With r2SCAN, we obtain for Pb3Si3C4Ge2 in No. 8 a conventional cell volume of 424.2 Å³ and a number of formula units Z of 2.

Calculations on ZnRu2V in No. 123 with PET-OMAD-S (machine-learned potential) yield a cell volume V of 52.21 Å³ and a number of atoms in the cell of 4.